First-principles data

C6TiV5 (C2/m) by r²SCAN -> shear modulus 221 GPa, Young's modulus 535 GPa, Poisson ratio 0.21, density 5.71 g/cm³, hydrostatic bulk modulus 311 GPa, universal anisotropy index 0.05
beta-GeS2 (P21/c), Ge-on-S antisite, site multiplicity 4, Wyckoff letter e, coordinates 0.33 0.03 0.8 by r2SCAN+rVV10 with HSE06 band edges -> zero phonon line (electron capture at charge +2) 2.37 eV, relaxation energy (electron capture at charge +2) 1.03 eV, mean phonon energy (electron capture at charge +2) 16 meV, classical barrier to nonradiative capture (electron capture at charge +2) 0.43 eV, emission peak if radiative (electron capture at charge +2) 1.34 eV, emission width at 300 K (electron capture at charge +2) 0.55 eV
CuAu-ordered CuInS2 by r²SCAN -> onset of strong absorption (10 per μm) 1.912 eV, reflectance at 589 nm 25.80 %, refractive index at 589 nm 2.910, extinction coefficient at 589 nm 0.632, refractive index at 193 nm 2.048, extinction coefficient at 193 nm 2.043 [experiment: CuInS2 (chalcopyrite, I-42d): refractive index 2.6]
Fm-3m BaS(100) on P42/mnm TiO2(100) by r2SCAN+rVV10 with HSE06 band edges -> valence offset (film less substrate) 2.56 eV, conduction offset (film less substrate) 2.25 eV
Co6FeGa3 (P21/m) by MACE-MPA-0 (machine-learned potential) -> volume 11.8 Å³ per atom
InAsSnS (R3m) by PET-OMat-S (machine-learned potential) -> lowest optical phonon at the zone centre (negative if imaginary) 54.29 cm⁻¹
SSeZn2 (Cm), +1% axial strain in the [100] direction by r²SCAN -> longest distance from S to its first shell of neighbours 2.369 Å, mean transverse strain -0.293 %
O7P2V (P21/c) by r2SCAN+U -> site moments (V) 0.81 μB
AgAsN2 (I-42d) by r²SCAN (remark: doubtful) -> mean electronic relative permittivity 6.762, long-wavelength refractive index (mean over directions) 2.600
Rh2HfSn (I4/mmm) by r²SCAN -> shear modulus 73.1 GPa, Young's modulus 195 GPa, Poisson ratio 0.33, density 12.5 g/cm³, hydrostatic bulk modulus 197 GPa, universal anisotropy index 0.70
BeS4Zn3 (R3m) by HSE -> computed least direct gap 3.75 eV, density 3.73 g/cm³, energy above competing phases 45 meV/atom
Ca3Fe6O16Sn2 (Pm) by r2SCAN+U -> bulk over shear modulus 2.00, longitudinal sound speed 7.11 km/s, transverse sound speed 3.89 km/s, mean sound speed 4.34 km/s, Debye temperature 574 K, minimum lattice thermal conductivity 1.6 W/(m K)
Heusler Co2FeSi by r²SCAN -> zero point swelling 0.53 % of volume, volume at 300 K 11.08 Å³/atom, density at 300 K 7.56 g/cm³, static bulk modulus 225 GPa, bulk modulus at 0 K 221 GPa, bulk modulus at 300 K 218 GPa
AgCdCl6 (P-1) by HSE -> sizes of the largest moments within atomic spheres (Ag) 0.42 μB, sizes of the largest moments within atomic spheres (Cl) 0.13 μB
Cl12Mn5Zn (C2/m) by r2SCAN+U+rVV10 -> energy above hull 5 meV/atom, density 3.14 g/cm³
AuPSr (Immm), (100) surface, d_slab = 8.6 Å by SOGGA -> surface ionization energy 3.52 eV
YPd5Al7 (Imm2) by r²SCAN -> interband ε2 (3 eV) 13, interband ε2 (5 eV) 7.7
Dy4RhCd (F-43m) by r²SCAN -> electrons per atom (filled shells, Dy 5d) 2.2, band centre from the Fermi level (filled shells, Dy 5d) -1.54 eV, electrons per atom (filled shells, Rh 4d) 8.4, band centre from the Fermi level (filled shells, Rh 4d) -2.79 eV, electrons per atom (filled shells, Cd 4d) 9.9, band centre from the Fermi level (filled shells, Cd 4d) -8.84 eV
CuScSe4Zr (Imma), holes by r2SCAN + SOC (remark: The undoped crystal's own electrons and holes change the coefficient by 10 μV/K or more up to 10¹⁹ per cm³ at 300 K, up to 10²⁰ at 600 K and up to 10²⁰ at 900 K, and the second set's often at heavier doping and lower temperature too. Those values, of which some even have their sign reversed, hang on the overlap, and on giving electrons and holes the same relaxation time. r2SCAN can close a real gap. HSE06 gives these bands a gap of 0.31 eV) -> highest power factor over relaxation time (300 K) 5.9 ×10¹⁰ W/(m K² s), highest power factor over relaxation time (600 K) 21 ×10¹⁰ W/(m K² s), highest power factor over relaxation time (900 K) 37 ×10¹⁰ W/(m K² s)
BeGa2S4 (I-4) by r²SCAN -> volume 19.2 Å³ per atom
HfOTe (P4/nmm) by r²SCAN (remark: without LO-TO splitting) -> top optical phonon 572 cm⁻¹
Ag2As2K3Na (Pm) by r2SCAN + SOC -> valence spin splitting 0.00 meV, conduction spin splitting 0.00 meV, conduction spin splitting coefficient α 0.19 eV Å
MgO7V3 (Pnma) by r2SCAN+U shifted to the HSE06 gap -> refractive index at long wavelengths 1.98, electronic permittivity 3.92, refractive index at 589 nm 2.03, birefringence at long wavelengths 0.215, birefringence at 589 nm 0.223, Abbe number 29
Rb3S6U2Y (C2/m) by r2SCAN+rVV10 -> volume 28.1 Å³ per atom